When one cobalt and one manganese atom with their lattice sites swapped in orthorhombic CoMnSi [Pnma] (charge: 0) is calculated with r2SCAN, the close anti-site pair energy is 1.38 eV.
We ran r2SCAN on one titanium and one zirconium atom with their lattice sites swapped in tetragonal ZrTiN$_2$ (zirconium titanium nitride) [P4/mmm] (charge: 0) and found that its close anti-site pair energy is -0.31 eV.
When one nickel and one scandium atom with their lattice sites swapped in orthorhombic Sc$_3$NiC$_4$ (scandium nickel carbide) [Immm] (charge: 0) is calculated with r2SCAN, the close anti-site pair energy is 3.63 eV.
When Ir and Te on each other's sites in Sc6IrTe2 [P-62m] (charge: 0) is calculated with r2SCAN, the close anti-site pair energy is 1.14 eV.